DFT results

r2SCAN meta-GGA predicts that VMnCoIr in #47 has a field gradient Vzz (V) of 1.53 ×10²¹ V/m², a field gradient's asymmetry (V) of 0.41, a quadrupole coupling size (V) of 1.92 MHz, a highest NQR line (V) of 0.405 MHz and a field gradient's asymmetry (Mn) of 0.95. r2SCAN meta-GGA gives TiAu4 in Immm a field gradient Vzz (Ti) of -1.17 ×10²¹ V/m², a quadrupole coupling size (Ti) of 6.97 MHz and a highest NQR line (Ti) of 1.49 MHz. r²SCAN+rVV10 predicts that Y8SiTe4S3 in #166 has a field gradient Vzz (Si) of 0.07 ×10²¹ V/m², a field gradient's asymmetry (Si) of 0.00, a field gradient Vzz (S) of 0.85 ×10²¹ V/m², a field gradient's asymmetry (S) of 0.42, a quadrupole coupling size (S) of 1.42 MHz and a highest NQR line (S) of 0.729 MHz. r2SCAN meta-GGA predicts that LaZrTiIr2 in #119 has a field gradient Vzz (La) of 8.00 ×10²¹ V/m², a field gradient's asymmetry (La) of 0.00, a quadrupole coupling size (La) of 39.8 MHz, a highest NQR line (La) of 8.54 MHz, a field gradient Vzz (Zr) of 9.97 ×10²¹ V/m² and a field gradient's asymmetry (Zr) of 0.00. r²SCAN+U gives Li2CoGeO4 in #7 a field gradient Vzz (Co) of -1.53 ×10²¹ V/m², a field gradient's asymmetry (Co) of 0.18, a quadrupole coupling size (Co) of 15.5 MHz, a highest NQR line (Co) of 3.31 MHz, a field gradient Vzz (Ge) of -0.76 ×10²¹ V/m² and a field gradient's asymmetry (Ge) of 1. r2SCAN meta-GGA gives BiMo6Se8 in #148 a field gradient Vzz (Bi) of 5.25 ×10²¹ V/m², a field gradient's asymmetry (Bi) of 0.00, a quadrupole coupling size (Bi) of 53.6 MHz, a highest NQR line (Bi) of 8.93 MHz, a field gradient Vzz (Mo) of -2.81 ×10²¹ V/m² and a field gradient's asymmetry (Mo) of 0.85. r2SCAN meta-GGA predicts that Rb2AgYF6 in #14 has a field gradient Vzz (Rb) of -2.31 ×10²¹ V/m², a field gradient's asymmetry (Rb) of 0.67, a quadrupole coupling size (Rb) of 7.45 MHz, a highest NQR line (Rb) of 4.00 MHz, a field gradient Vzz (Ag) of -0.77 ×10²¹ V/m² and a field gradient's asymmetry (Ag) of 0.96. r²SCAN+rVV10 predicts that Cr2S2IBr in Pmm2 has a field gradient Vzz (I) of -34.0 ×10²¹ V/m², a field gradient's asymmetry (I) of 0.06, a quadrupole coupling size (I) of 565 MHz, a highest NQR line (I) of 169 MHz, a field gradient Vzz (Br) of -21.6 ×10²¹ V/m² and a field gradient's asymmetry (Br) of 0.17. r²SCAN+rVV10 gives Sn2TeI2 in #166 a field gradient Vzz (Sn) of 0.71 ×10²¹ V/m², a field gradient's asymmetry (Sn) of 0.00, a field gradient Vzz (Te) of 1.64 ×10²¹ V/m², a field gradient's asymmetry (Te) of 0.00, a field gradient Vzz (I) of 1.46 ×10²¹ V/m² and a field gradient's asymmetry (I) of 0.00. r²SCAN+rVV10 gives RbAg2SbS4 in #154 a field gradient Vzz (Rb) of 2.13 ×10²¹ V/m², a field gradient's asymmetry (Rb) of 0.10, a quadrupole coupling size (Rb) of 6.89 MHz, a highest NQR line (Rb) of 3.45 MHz, a field gradient Vzz (Ag) of -9.91 ×10²¹ V/m² and a field gradient's asymmetry (Ag) of 0.41. r2SCAN meta-GGA gives Sc2Zn2In in #65 a field gradient Vzz (Sc) of -1.28 ×10²¹ V/m², a field gradient's asymmetry (Sc) of 0.44, a quadrupole coupling size (Sc) of 6.83 MHz, a highest NQR line (Sc) of 1.43 MHz, a field gradient Vzz (Zn) of 5.16 ×10²¹ V/m² and a field gradient's asymmetry (Zn) of 0.75. r2SCAN meta-GGA predicts that ScMgInSn in #47 has a field gradient Vzz (Sn) of 15.4 ×10²¹ V/m² and a field gradient's asymmetry (Sn) of 0.79. r²SCAN+rVV10 gives CH3O3 in #14 a field gradient Vzz (C) of 3.66 ×10²¹ V/m² and a field gradient's asymmetry (C) of 0.47. r2SCAN meta-GGA gives AuSn2P in #160 a field gradient Vzz (P) of 1.36 ×10²¹ V/m² and a field gradient's asymmetry (P) of 0.00. r2SCAN meta-GGA predicts that TlYP2S6 in #4 has a field gradient Vzz (Tl) of -4.06 ×10²¹ V/m², a field gradient's asymmetry (Tl) of 0.89, a field gradient Vzz (Y) of 3.59 ×10²¹ V/m² and a field gradient's asymmetry (Y) of 0.57. r2SCAN meta-GGA predicts that CaAl2Ge2 in P-3m1 has a field gradient Vzz (Ca) of -0.10 ×10²¹ V/m², a field gradient's asymmetry (Ca) of 0.00, a quadrupole coupling size (Ca) of 0.096 MHz, a highest NQR line (Ca) of 0.021 MHz, a field gradient Vzz (Al) of 0.30 ×10²¹ V/m² and a field gradient's asymmetry (Al) of 0.00. r²SCAN+rVV10 gives Ca5Al2Bi6 in #55 a field gradient Vzz (Al) of 1.11 ×10²¹ V/m², a field gradient's asymmetry (Al) of 0.26, a quadrupole coupling size (Al) of 3.94 MHz and a highest NQR line (Al) of 1.17 MHz. r²SCAN+rVV10 gives CdBeTe2 in #33 a field gradient Vzz (Cd) of 1.44 ×10²¹ V/m², a field gradient's asymmetry (Cd) of 0.50, a field gradient Vzz (Be) of 0.025 ×10²¹ V/m², a field gradient's asymmetry (Be) of 0.18, a quadrupole coupling size (Be) of 0.033 MHz and a highest NQR line (Be) of 0.016 MHz. r2SCAN meta-GGA gives CoPtP in #129 a field gradient Vzz (Co) of -2.11 ×10²¹ V/m², a field gradient's asymmetry (Co) of 0.00, a quadrupole coupling size (Co) of 21.4 MHz, a highest NQR line (Co) of 4.59 MHz, a field gradient Vzz (P) of -1.65 ×10²¹ V/m² and a field gradient's asymmetry (P) of 0.00. r2SCAN meta-GGA predicts that Mn3C2 in #167 has a field gradient Vzz (Mn) of -2.59 ×10²¹ V/m², a field gradient's asymmetry (Mn) of 0.39, a quadrupole coupling size (Mn) of 20.7 MHz, a highest NQR line (Mn) of 6.04 MHz, a field gradient Vzz (C) of 0.66 ×10²¹ V/m² and a field gradient's asymmetry (C) of 0.00. r²SCAN+U gives RaCuOsO5 in #15 a field gradient Vzz (Ra) of 26.6 ×10²¹ V/m², a field gradient's asymmetry (Ra) of 0.61, a field gradient Vzz (Cu) of -1.99 ×10²¹ V/m², a field gradient's asymmetry (Cu) of 0.06, a quadrupole coupling size (Cu) of 10.6 MHz and a highest NQR line (Cu) of 5.30 MHz. r2SCAN meta-GGA predicts that TaPdAu in #44 has a field gradient Vzz (Ta) of -6.03 ×10²¹ V/m², a quadrupole coupling size (Ta) of 462 MHz, a highest NQR line (Ta) of 98.3 MHz and a field gradient Vzz (Pd) of -2.84 ×10²¹ V/m². r²SCAN+rVV10 gives C5H5CdIN6O in #14 a field gradient Vzz (I) of 30.0 ×10²¹ V/m², a field gradient's asymmetry (I) of 0.27, a quadrupole coupling size (I) of 499 MHz and a highest NQR line (I) of 148 MHz. r2SCAN meta-GGA gives CaRh2Al9 in #141 a field gradient Vzz (Ca) of -1.06 ×10²¹ V/m², a field gradient's asymmetry (Ca) of 0.00, a quadrupole coupling size (Ca) of 1.05 MHz, a highest NQR line (Ca) of 0.224 MHz, a field gradient Vzz (Rh) of 2.81 ×10²¹ V/m² and a field gradient's asymmetry (Rh) of 0.86.